LaY3Si4 (Cm) by PET-OMat-S (machine-learned potential) => volume of the conventional unit cell 726.7 Å³, number of formula units Z 4, volume per atom 22.71 Å³
Hf1 N2 Nb3 (P4mm) by PET-OMat-S (machine-learned potential) => volume of the unit cell (Z = 1) 83.92 Å³
C2 Sc5 (C2/m) by r²SCAN => unit cell volume (Z = 12) 1578 Å³
Ru3Rh5 (Pmm2) by r²SCAN => cell volume (8 atoms) 109.1 Å³
empressite (AgTe) by GGA-PBE => volume of the unit cell 875.1 Å³, number of atoms in the cell 32, volume per atom 27.35 Å³
AuOF (C2/c) by r²SCAN+D4 => unit cell volume (Z = 8) 347.3 Å³
Fe3Cu5 (Pmm2) by MACE-MPA-0 (machine-learned potential) => volume of the unit cell 96.01 Å³, number of formula units Z 1
Ac5 As1 P4 (P6₃/mmc) by r²SCAN+rVV10 => cell volume 632.6 Å³, number of formula units Z 2, volume per atom 31.63 Å³
CdCo3O4 (P-4m2) by PET-OMat-S (machine-learned potential) (remark: not the ground state) => volume of the conventional unit cell (Z = 1) 106.6 Å³
Li1 Sn1 (P2/m) by GGA-PBE => unit cell volume 124.8 Å³, number of atoms in the cell 6, volume per atom 20.80 Å³
Au1 In1 Pd4 (Cmmm) by r²SCAN+rVV10 => unit-cell volume 189.9 Å³, number of atoms in the cell 12
H1 Hg2 O6 Re1 (Cm) by r²SCAN+rVV10 => conventional cell volume 307.6 Å³, number of atoms in the cell 20, volume per atom 15.38 Å³